Q: What does r²SCAN give for the Y-Pt-Au compound Y$_5$Pt$_2$Au in No. 140?
A: The cell volume V (Z = 4) is 793.9 Å³.

Q: What does optPBE-vdW give for HgZnSSe in R3m?
A: The unit cell volume (hexagonal axes, 24 atoms) is 614.5 Å³.

Task: estimate the r²SCAN result for the yttrium erbium nickel silicide YErNi$_6$Si$_4$ in No. 191 (remark: not the ground state; doubtful).
Answer: unit-cell volume (12 atoms) 164.0 Å³

Q: What does PET-OMAD-S (machine-learned potential) give for the Au-Sn compound Au$_5$Sn in No. 5?
A: The cell volume V (Z = 2) is 213.8 Å³.

Q: What does PBEsol give for the strontium bismuth copper oxide Sr$_3$Bi$_2$Cu$_2$O$_8$ in No. 37?
A: The conventional cell volume (Z = 4) is 921.6 Å³ and the volume per atom is 15.36 Å³.

Q: What does r²SCAN+rVV10 give for Hg$_2$Ge$_2$Sb$_3$P in No. 5?
A: The cell volume V (16 atoms) is 456.3 Å³ and the volume per atom is 28.52 Å³.

Q: What does PET-OMAD-S (machine-learned potential) give for the Ba-Ga-Sn compound BaGa$_3$Sn in No. 107?
A: The unit cell volume is 243.1 Å³ and the number of formula units Z is 2.

Task: estimate the r²SCAN+rVV10 result for Co3TiS5 in P-3m1.
Answer: unit cell volume (72 atoms) 1100 Å³

Q: What does r²SCAN+rVV10 give for the potassium sulfide K$_2$S in No. 38?
A: The unit cell volume is 1253 Å³ and the number of formula units Z is 14.

Task: estimate the HSE06 result for the barium copper arsenide BaCu$_4$As$_2$ in No. 65.
Answer: unit-cell volume 264.2 Å³, number of formula units Z 2 and volume per atom 18.87 Å³

Q: What does r²SCAN+rVV10 give for the tungsten oxide WO$_2$ in No. 187?
A: The unit-cell volume (Z = 1) is 36.87 Å³.

Q: What does PET-OMAD-S (machine-learned potential) give for SnSiGe2 in P3m1?
A: The unit cell volume is 98.70 Å³ and the number of formula units Z is 1.

Q: What does PBE give for B3 HfN?
A: The conventional cell volume (Z = 4) is 117.1 Å³.

Q: What does r²SCAN+rVV10 give for LiMgGa3SiTe2Se6 in P1?
A: The volume of the conventional unit cell (Z = 1) is 364.8 Å³.

Task: estimate the r²SCAN result for PbSc$_2$GeO$_6$ in No. 146.
Answer: volume of the unit cell (hexagonal axes) 369.0 Å³ and number of atoms in the cell 30

Task: estimate the PET-OMAD-S (machine-learned potential) result for the mercury zinc selenide HgZnSe$_2$ in No. 156.
Answer: cell volume V 101.7 Å³ and number of formula units Z 1

Q: What does r²SCAN give for In$_5$PAs$_4$ in No. 160?
A: The unit-cell volume (hexagonal axes) is 838.1 Å³, the number of formula units Z is 3 and the volume per atom is 27.94 Å³.

Task: estimate the AM05 result for layered LiTiO2 in R-3m.
Answer: unit cell volume (hexagonal axes) 107.5 Å³ and number of atoms in the cell 12

Task: estimate the PBEsol result for La$_4$BiAs$_2$Te in No. 10.
Answer: cell volume 248.5 Å³, number of formula units Z 1 and volume per atom 31.07 Å³

Task: estimate the PBE result for TiTaRu2 in P4/mmm.
Answer: cell volume V 60.98 Å³ and number of atoms in the cell 4

Q: What does r²SCAN+U give for the zinc manganese fluoride ZnMn$_4$F$_{10}$ in No. 166?
A: The cell volume V (hexagonal axes) is 508.5 Å³ and the number of formula units Z is 3.

Task: estimate the r²SCAN result for the scandium rhodium boride ScRh$_2$B$_3$ in No. 63.
Answer: unit cell volume 256.3 Å³, number of atoms in the cell 24 and volume per atom 10.68 Å³

Q: What does r²SCAN give for the Ti-Sn compound Ti$_2$Sn in No. 139?
A: The unit cell volume (6 atoms) is 109.4 Å³.

Task: estimate the r²SCAN result for sulvanite Cu$_3$NbSe$_4$ in No. 215.
Answer: conventional cell volume (Z = 1) 181.6 Å³

Q: What does MACE-MPA-0 (a learned potential that was trained on PBE), at its own relaxed structure and not DFT's give for KBO$_2$ in No. 167?
A: The unit cell volume (hexagonal axes) is 1092 Å³ and the number of formula units Z is 18.

Task: estimate the AM05 result for the Pt-Ni-Cu compound PtNiCu$_6$ in No. 123.
Answer: unit cell volume (8 atoms) 93.54 Å³

Task: estimate the PBEsol result for the copper silver oxide Cu$_3$AgO$_4$ in No. 47.
Answer: unit cell volume (8 atoms) 91.96 Å³ and volume per atom 11.50 Å³

Task: estimate the r²SCAN+rVV10 result for MgSnO3 in R3c.
Answer: conventional cell volume (hexagonal axes) 331.2 Å³, number of formula units Z 6 and volume per atom 11.04 Å³

Q: What does HSE06 give for the Hf-Ta-Cr compound HfTaCr$_4$ in No. 216?
A: The volume of the conventional unit cell (24 atoms) is 334.3 Å³ and the volume per atom is 13.93 Å³.

Task: estimate the r²SCAN+rVV10 result for the copper manganese gallium sulfide CuMnGaS$_3$ in No. 8.
Answer: unit cell volume (Z = 2) 231.7 Å³

Task: estimate the r²SCAN result for the yttrium aluminum selenide Y$_3$AlSe$_6$ in No. 36.
Answer: unit-cell volume (Z = 4) 1046 Å³

Task: estimate the PBEsol result for orthorhombic Co$_2$Si.
Answer: cell volume V 123.0 Å³ and number of formula units Z 4